With PBEsol, we obtain for Ru2Ag2Co (#160) (spins parallel) a magnetic moment of 0.3 μB/atom. With r2SCAN, we obtain for Sc3RuGa3Ge2 (#189) a real dielectric function ε_1(633 nm) of 12 and an imaginary dielectric function ε_2(633 nm) of 20.